DFT results

| compound | symmetry | method | B0 [GPa] |
|---|---|---|---|
| Hf4Co4Ge7 | I4/mmm | r²SCAN | 174 |
| Sr2ScAgO4 | P4/mmm | MACE-MPA-0+D3(BJ) (machine-learned potential) | 92 |
| Cs3RbLi2P2 | Pm | PBEsol | 16 |
| HoNiGe3 | Cmmm | r²SCAN | 109 |
| Zr2AlSn3 | Amm2 | r²SCAN | 96 |
| PbSnTe2 | P4/mmm | r2SCAN+rVV10 | 46 |
| C8H10ClN3O | P-1 | r2SCAN+rVV10 | 15 |
| C13H11ClO3 | P2_1 | r2SCAN+rVV10 | 12 |
| ordered Zn0.75Hg0.25S0.5Se0.5 | C2 | PBEsol | 67 |
| RbAuPo | P6_3/mmc | r2SCAN+rVV10 | 30 |
| ordered Sn0.375Ge0.375Si0.25 | P3m1 | PBEsol | 60 |
| La8GeSe4S3 | R-3m | r2SCAN+rVV10 | 76 |
| ScVTe2O8 | P2_1/c | r2SCAN+rVV10 | 50 |
| ordered Hg0.5Zn0.5Te | I-42d | r²SCAN | 45 |
| RbAu5 | P6/mmm | r²SCAN | 86 |
| ordered TiGa0.25Al0.75 | Pmmm | r²SCAN | 117 |